Simulation summary

| Formula | Theory | Valence-band edge of KBr above that of BP [eV] | Conduction-band edge of KBr above that of BP [eV] |
|---|---|---|---|
| potassium bromide (100) [Fm-3m]/boron phosphide (100) [F-43m] heterointerface, fit 2 | r²SCAN+rVV10 with HSE06 band edges | -1.01 | 2.56 |